First-principles data

1. Fe2MoO6 [R3m]: r²SCAN unit cell volume (hexagonal axes) 730.6 Å³, number of formula units Z 6, volume per atom 13.53 Å³
2. BiIn2SbTe6 [Cm]: rVV10 cell volume 677.3 Å³, number of formula units Z 2, volume per atom 33.87 Å³